DFT results

Crystal & Space group & Theory & Unit-cell volume [Å³] & Number of formula units Z \\
\hline
GeSi2 & I41/amd & PET-OMat-S (machine-learned potential) & 256.5 & 4 \\